Compound; Symmetry; Case; Functional; Square root of the one-axis MSD of zirconium atoms at 298 K calculated with the r²SCAN functional [angstrom]
Ag2ZrTeO6; #148; element: Zr; r²SCAN, harmonic; 0.059